Computed values

Task: estimate the HSE06+BSE result for NiZnC4N4 (P42/mcm) (at 9 GPa).
Answer: lowest dipole-allowed exciton energy 3.059 eV

Task: estimate the HSE06+BSE result for C6H10Cl4N4Pd (P-1) (at 1.5 GPa).
Answer: lowest dipole-allowed exciton energy 2.879 eV